Computed values

r²SCAN run on InGa5N6 [P31m] finished: unit cell volume = 143.9 Å³, number of formula units Z = 1
r²SCAN run on NaSr5Zn6O12 [Pm] finished: unit cell volume (Z = 2) = 649.9 Å³
r²SCAN run on LiGaTe₂ [P-4m2] finished: unit cell volume (4 atoms) = 118.6 Å³
r²SCAN+rVV10 run on KLuTe₂ [P6₃/mmc] finished: unit cell volume (Z = 2) = 270.4 Å³
r²SCAN run on KEu₂CuS₆ [Fddd] finished: unit cell volume (Z = 16) = 3862 Å³, volume per atom = 24.14 Å³
r²SCAN+rVV10 run on TlMnNpSe₃ [P2₁/m] finished: unit cell volume = 351.7 Å³, number of formula units Z = 2
PBE run on SiGe [P-6m2] finished: unit cell volume = 88.19 Å³, number of formula units Z = 2
AM05 run on BaCuSO [Pmmm] finished: unit cell volume = 79.69 Å³, number of formula units Z = 1
r²SCAN run on Pd₅Zn [Cmmm] finished: unit cell volume = 175.5 Å³, number of formula units Z = 2, volume per atom = 14.63 Å³
PBE run on Hg3Nb2S2Cl12 [R-3m] finished: unit cell volume (hexagonal axes, 57 atoms) = 1974 Å³, volume per atom = 34.63 Å³
r²SCAN run on La₂Al₃ [Cmcm] finished: unit cell volume = 550.0 Å³, number of atoms in the cell = 20
r²SCAN run on YTcN₂ [Pnma] finished: unit cell volume = 187.8 Å³, number of atoms in the cell = 16, volume per atom = 11.74 Å³
LDA run on Hg₂O [Pn-3m] finished: unit cell volume = 131.1 Å³, number of formula units Z = 2
PET-MAD-S 1.6 (machine-learned potential) run on Y₂In₃AlN₆ [Cm] finished: unit cell volume = 307.4 Å³, number of formula units Z = 2, volume per atom = 12.81 Å³
PBEsol run on ordered In₀.₅Al₀.₅N [I-42d] finished: unit cell volume (16 atoms) = 203.2 Å³, volume per atom = 12.70 Å³
r²SCAN run on Sr2Ni3IrGe4 [P-4m2] finished: unit cell volume (10 atoms) = 175.2 Å³
PET-OMat-S+D3(BJ) (machine-learned potential) run on VNbO₅ [P4/nmm] finished: unit cell volume (Z = 2) = 193.7 Å³
r²SCAN run on Y₂Ni₃Zn₁₄ [R-3m] finished: unit cell volume (hexagonal axes) = 837.3 Å³, number of formula units Z = 3
r²SCAN run on ZnPb₃Te₄ [R3m] finished: unit cell volume (hexagonal axes, Z = 3) = 987.4 Å³
HSE06 run on AgSO₄ [I-4] finished: unit cell volume = 172.9 Å³, number of atoms in the cell = 12
PBE run on SrIr₂P₂ [P3₁21] finished: unit cell volume = 283.5 Å³, number of formula units Z = 3
r²SCAN+rVV10 run on KPt₃PbS₂ [R-3m] finished: unit cell volume (hexagonal axes, Z = 3) = 485.3 Å³
r²SCAN+rVV10 run on Fe₂ClF₅ [Imm2] finished: unit cell volume (Z = 2) = 221.0 Å³, volume per atom = 13.81 Å³
HSE06 run on CaAg₄P₂ [R-3m] finished: unit cell volume (hexagonal axes, Z = 3) = 398.6 Å³, volume per atom = 18.98 Å³
r²SCAN+D3(BJ) run on ordered PtSe₁.₅Te₀.₅ [P3m1] finished: unit cell volume = 130.1 Å³, number of atoms in the cell = 6, volume per atom = 21.68 Å³
r²SCAN+D3(BJ)-ATM run on LaScZn₈Ga₄ [C2/m] finished: unit cell volume (28 atoms) = 472.0 Å³
r²SCAN+D3(BJ) run on BaSb2As2O11 [R-3m] finished: unit cell volume (hexagonal axes, 48 atoms) = 733.4 Å³
LDA run on TiFePt2Ni4 [Pmmm] finished: unit cell volume (Z = 1) = 95.45 Å³, volume per atom = 11.93 Å³
PET-OMAD-S (machine-learned potential) run on Y₂C [R-3m] finished: unit cell volume (hexagonal axes) = 200.2 Å³, number of formula units Z = 3
r²SCAN run on V₆FeAl [Pm-3] finished: unit cell volume (8 atoms) = 104.3 Å³
SevenNet-l3i5 (machine-learned potential) run on Pb₂CdSn₂S₅ [R-3m] finished: unit cell volume (hexagonal axes, 30 atoms) = 747.3 Å³
HSE06 run on Cu2O [Cmcm] finished: unit cell volume (12 atoms) = 168.6 Å³